| crystal | symmetry | theory | result |
|---|---|---|---|
| orthorhombic cadmium silicon arsenide (CdSiAs₂) | Amm2 | r²SCAN | cell volume 792.9 Å³; number of atoms in the cell 32; volume per atom 24.78 Å³ |
| hexagonal Fe₃SiY₂ | P6₃/mmc | PET-OMat-S (machine-learned potential) | cell volume (12 atoms) 190.0 Å³; volume per atom 15.84 Å³ |
| rhombohedral cadmium chloride (CdCl₂) | R3̄m | r2SCAN+rVV10 | cell volume (hexagonal axes, Z = 3) 222.0 Å³ |
| cubic yttrium oxide | Ia3̄ | HSE | cell volume (Z = 16) 1187 Å³ |
| cubic AlAuNiTi | F4̄3m | r2SCAN+rVV10 | cell volume (16 atoms) 231.1 Å³ |
| schreibersite (Fe₂NiP) | - | r²SCAN | cell volume (32 atoms) 355.8 Å³; volume per atom 11.12 Å³ |
| monoclinic Ni₇Ta₂ | C2/m | GGA-PBEsol | cell volume (18 atoms) 210.6 Å³ |
| NaTlTeBr6 | P-31c | r2SCAN+rVV10 | cell volume 628.9 Å³; number of atoms in the cell 18; volume per atom 34.94 Å³ |
| MoPt2-type Pt₂V | - | GGA-PBEsol | cell volume 85.04 Å³; number of formula units Z 2 |
| monoclinic ClHo₃O₄ | C2/m | r2SCAN+D4 | cell volume 1474 Å³; number of atoms in the cell 96; volume per atom 15.35 Å³ |
| orthorhombic N₆Sr | Fddd | rev-vdW-DF2 | cell volume 843.7 Å³; number of formula units Z 8 |
| trigonal MoO₉TiV₄ | P321 | HSE | cell volume 309.9 Å³; number of formula units Z 2 |
| Mn2NiCuSb2 | P-4m2 | SevenNet-0 (machine-learned potential) | cell volume (Z = 1) 109.0 Å³ |
| tetragonal InLi₂Pb | I4/mmm | PET-MAD-S 1.6 (machine-learned potential) | cell volume (32 atoms) 664.8 Å³ |
| MgZn2-type Ru₂Sc | - | AM05 | cell volume 190.3 Å³; number of atoms in the cell 12 |
| cubic Ga₄GeLi₄Si₃ | P4̄3m | GGA-PBEsol | cell volume (12 atoms) 204.0 Å³ |